DFT results

[HSE06] Ta2TiSiC4 [P3m1]: cell volume V = 102.3 Å³, number of atoms in the cell = 8, volume per atom = 12.79 Å³
[r2SCAN] PtSb4 [Ccce]: cell volume V = 510.1 Å³, number of formula units Z = 4